Simulation summary

Formula	Space group	System	Functional	Directionally averaged tensile surface stress [N/m]
BaS3(101)	P-42_1m, tetragonal	outermost layer S, subsurface Ba	r2SCAN+rVV10	0.5
Th3Si2(100)	P4/mbm, tetragonal	outermost layer Th, subsurface Si	DFT (r2SCAN)	0.8
Ba3Hf2S7	I4/mmm	(101) surface, ending in half a plane of S over HfS, S and Ba	r2SCAN+rVV10	0.8
MnCrO4(011)	Cmcm, orthorhombic	outermost layer 4 O, subsurface Cr	r2SCAN+U	0.3
NbCoP(001)	Pnma, orthorhombic	outermost layer Nb, subsurface P	DFT (r2SCAN)	3.4
NiTi2O5(110)	Cmcm, orthorhombic	outermost layer 2 O, subsurface O	r2SCAN+U	1.5
TlFe2S3	P21/m	(10-1) surface, ending in Tl over S	DFT (r2SCAN)	-0.1
RbVP2S7(10-1)	C2, monoclinic	outermost layer S, subsurface P, S, S and RbVS	r2SCAN+rVV10	-0.3
NdAuSb	P63/mmc	(10-10) surface, ending in AuSb over 2 Nd	DFT (r2SCAN)	1.1
NdZnSn	P63/mmc	(10-14) surface, ending in Zn over Sn, Sn, Zn and 4 Nd	DFT (r2SCAN)	1.0
Y3Zn3Al2	Cmcm	(010) surface, ending in 2 Y over 2 Zn	DFT (r2SCAN)	0.0
YScAl4	F-43m	(100) surface, ending in half a plane of Y over 2 Al	DFT (r2SCAN)	1.5
W3NiB3	Cmcm	(001) surface, ending in half a plane of Ni over WB	DFT (r2SCAN)	4.3
CsI4(100)	P2_1/c, monoclinic	outermost layer a half-occupied layer of I, subsurface a half-occupied layer of I and I	r2SCAN+rVV10	0.1
La5Si3N9(001)	Cmce, orthorhombic	outermost layer a half-occupied layer of La2N4, subsurface Si	DFT (r2SCAN)	1.1
Ca6Cu2Sn7(201)	C2/m, monoclinic	outermost layer a half-occupied layer of Sn, subsurface Ca	DFT (r2SCAN)	0.6
CaZnSn(10-10)	P6_3mc, hexagonal	outermost layer a half-occupied layer of Ca, subsurface ZnSn	DFT (r2SCAN)	-0.1
LaFe4Al8(110)	I4/mmm, tetragonal	outermost layer a half-occupied layer of LaFe2, subsurface 2 Al	DFT (r2SCAN)	1.0
Sc3P2(100)	Pnma, orthorhombic	outermost layer Sc, subsurface P and Sc	DFT (r2SCAN)	1.1
Sb4(P2Se6)3(100)	P2_1/c, monoclinic	outermost layer Se (out of 3 Se), subsurface Sb, P, Se, 2 Se (out of 3 Se) and Se	r2SCAN+rVV10	0.3
C15 HfNi2(100)	Fd-3m, cubic	outermost layer a half-occupied layer of Hf, subsurface 2 Ni	DFT (r2SCAN)	1.8
Ag2ZnSnS4(101)	I-42m, tetragonal	outermost layer a half-occupied layer of Zn, subsurface S	DFT (r2SCAN)	-0.2
antiperovskite Y3AlC(210)	-	outermost layer a half-occupied layer of YAl, subsurface Y2C	DFT (r2SCAN)	0.9
Ag3Sb(001)	Pmmn, orthorhombic	outermost layer AgSb, subsurface 2 Ag	DFT (r2SCAN)	2.0
La3B2N4(100)	Immm, orthorhombic	outermost layer La3B2N4, subsurface La3B2N4	DFT (r2SCAN)	0.3
B2 RhGa	Pm-3m	(100) surface, ending in half a plane of Ga over Rh	DFT (r2SCAN)	2.0
AuSnIrS3(001)	Cmcm, orthorhombic	outermost layer a half-occupied layer of AuSnS, subsurface S	DFT (r2SCAN)	0.2
MgBeS2(102)	I-42d, tetragonal	outermost layer S, subsurface Mg2Be2S2	DFT (r2SCAN)	0.2
L10 MnPd	P4/mmm	(001) surface, ending in half a plane of Mn over Pd	DFT (r2SCAN)	0.4
Hf2CuSi4	Cmcm	(001) surface, ending in Hf2CuSi4 over Hf2CuSi4	DFT (r2SCAN)	1.4
BaCrF4(001)	I4/mcm, tetragonal	outermost layer a half-occupied layer of Cr, subsurface 2 F	r2SCAN+U	-1.4
Ni5Al3	Cmmm	(110) surface, ending in half a plane of NiAl over Ni	DFT (r2SCAN)	2.6